We ran GGA-PBEsol on GeO₂ (I4₁/amd) and found that its cell volume (12 atoms) is 126.1 Å³ and its volume per atom is 10.51 Å³.
When CoFe₃Mo (P1) is calculated with EAM (force field), the cell volume is 61.63 Å³ and the number of atoms in the cell is 5.
We ran SevenNet-l3i5 (machine-learned potential) on HNiOCl (R3m) and found that its cell volume (hexagonal axes, Z = 3) is 158.7 Å³.
We ran PBE0+SOC on Zn2TiSnO6 (R3) and found that its cell volume (hexagonal axes, 30 atoms) is 320.5 Å³.
We ran rigid-ion Morse (force field) on Ti₂MgCaO₆ (Pmn2₁) and found that its cell volume (Z = 2) is 214.3 Å³.
When HgCdMgSe₃ (Cm) is calculated with DFT-LDA, the cell volume is 326.0 Å³ and the number of atoms in the cell is 12.
We ran GGA-PBEsol on La₃PTe₂ (I4/mmm) and found that its cell volume (12 atoms) is 367.7 Å³.
We ran r²SCAN on Ga₃Au₅Ba₂ (Ibam) and found that its cell volume (40 atoms) is 929.6 Å³ and its volume per atom is 23.24 Å³.
We ran HSE on TiTa5 (C2/m) and found that its cell volume (12 atoms) is 215.2 Å³ and its volume per atom is 17.93 Å³.
We ran GGA-PBEsol on VNbTiWO₈ (Pm) and found that its cell volume (Z = 1) is 129.4 Å³.
When Ni₄Zr₃Si₂ (P6̄2m) is calculated with PET-OMat-S (machine-learned potential), the cell volume (9 atoms) is 133.8 Å³.
When ThCu5In (Pnma) is calculated with r²SCAN, the cell volume is 440.7 Å³ and the number of atoms in the cell is 28.